First-principles data

crystal, symmetry, functional, mean energy of a set of vacancies [eV]
CaHfSb2, "R-3m, #166", r²SCAN+rVV10, 2.49
MnSi2, "I4/mmm, #139", r2SCAN meta-GGA, 1.25
Hf2ZnAl5, Pbam, r2SCAN meta-GGA, 0.93
CoCu3Al4, "P4/mmm, #123", r2SCAN meta-GGA, -0.05
BaCuSi, "P2_13, #198", r2SCAN meta-GGA, 1.32
LaGaBi2, "P6/mmm, #191", r²SCAN+rVV10, 1.15
FeCu3Al4, "P4/mmm, #123", r2SCAN meta-GGA, 0.06
ZrSi2, Cmcm, DFT (PBEsol), 1.36
Ca2Rh12Si7, "P-6, #174", r2SCAN meta-GGA, 1.59
Y3Co2Al9, "Immm, #71", r2SCAN meta-GGA, 1.62
LaSi, Cmcm, r2SCAN meta-GGA, 1.77
BaCu9Ge4, I4/mcm, r2SCAN meta-GGA, 0.48